Simulation summary

C1 Nb2 (space group P-3m1, #164) | hybrid DFT (HSE06) | unit cell volume (3 atoms) 41.70 Å³ | volume per atom 13.90 Å³
CdTlIn3As4Se (space group R3m) | MACE-MPA-0+D3(BJ) (machine-learned potential) | unit cell volume (hexagonal axes, 30 atoms) 872.4 Å³